PET-OMAD-S+D3(BJ) (machine-learned potential) gives a freestanding sheet of AgI₃Pb (Cmc2₁, No. 36) (2-layer) a cleavage energy of 0.4 J/m2.
SevenNet-l3i5+D3(BJ) (machine-learned potential) predicts that a freestanding sheet of digallium pentatelluride (Ga₂Te₅) (Cmc2₁, No. 36) (2-layer) has a cleavage energy of 0.4 J/m2.
vdW-DF3-opt2 gives a freestanding sheet of Nb₃S₄ (P3̄m1, No. 164) (1-layer-thick film) a cleavage energy of 0.4 J/m2.
r2SCAN+D3(BJ) gives a freestanding sheet of MgO₄Sn₃ (C2/m, No. 12) (1-layer-thick film) a cleavage energy of 0.4 J/m2.